DFT results

- NiRuAl$_{2}$ (space group P4/mmm): DFT (r2SCAN) energy of formation -0.75 eV/atom
- half-Heusler MgNiSb (space group F-43m): r²SCAN+rVV10 net moment 0.00 μB/atom
- Hf$_{5}$Sn$_{2}$S$_{12}$ (space group P2/m): DFT (PBE) volume 34.3 Å³/atom
- rock-salt SrO (space group Fm-3m): Pollmann-Büttner model on r²SCAN+rVV10, with the ions' screening binding energy of the direct exciton with the ions' screening 0.1435 eV, radius of the direct exciton with the ions' screening 5.2 Å
- Al$_{3}$V(OH)$_{12}$ (space group P1): DFT (r2SCAN) density 2.86 g/cm³, energy above competing phases 31 meV/atom, cohesive energy 4.56 eV/atom
- nisbite (nickel diantimonide), Sb-site Pb, 1 in 16: MS2 density of states within about 0.4 eV of the Fermi level 0.421 states/eV per atom
- Rb$_{6}$(TeO$_{3}$)TeF$_{2}$ (space group P3m1): DFT (r2SCAN) calculated Kane energy of the transition across the least direct gap 0.26 eV
- L12 Ni$_{3}$Ge (space group Pm$\bar{3}$m), +2.4% uniaxial strain along [111], other dimensions held: DFT (PBE) (remark: doubtful) density of states within about 0.2 eV of the Fermi level 0.511 states/eV per atom
- Zr2CN (space group P4/mmm), 1 + 1 superlattice: DFT (PBEsol) resistivity times mean free path, ρλ (along c) 10.56 10⁻¹⁶ Ω m²
- K$_{4}$Ge$_{2}$SiTe$_{6}$ (space group P2$_{1}$): DFT (r2SCAN) energy of formation -0.71 eV/atom
- ZrTaCN (space group P4/mmm): DFT (PBEsol) bulk modulus 297 GPa
- Li$_{4}$CaBi$_{2}$ (space group R$\bar{3}$m): DFT (r2SCAN) density 4.96 g/cm³, energy above competing phases 9 meV/atom, cohesive energy 2.62 eV/atom